Q: What does DFT (r2SCAN) give for trigonal Ti2Co4Al3 in P-3m1?
A: The N(EF) is 0.46 per eV per atom.

Task: estimate the r2SCAN+rVV10 result for laitakarite (Bi4Se2S).
Answer: N(EF) 0.076 per eV per atom

Q: What does r2SCAN+rVV10 give for BaSnBi in Immm?
A: The N(EF) is 0.40 per eV per atom.

Q: What does DFT (r2SCAN) give for monoclinic Sr2Ir2Zn3Ga in Cm?
A: The N(EF) is 0.49 per eV per atom.

Q: What does DFT (r2SCAN) give for Mg2GaAl2 in Cmmm?
A: The N(EF) is 0.35 per eV per atom.

Q: What does DFT (r2SCAN) give for orthorhombic Nb12AlSn3 in Pmmm?
A: The N(EF) is 1.40 per eV per atom.

Task: estimate the DFT (r2SCAN) result for La2Pd4PtSn3 in P-4m2.
Answer: N(EF) 0.56 per eV per atom

Q: What does DFT (r2SCAN) give for ErRh2Ge2 in I4/mmm?
A: The N(EF) is 0.47 per eV per atom.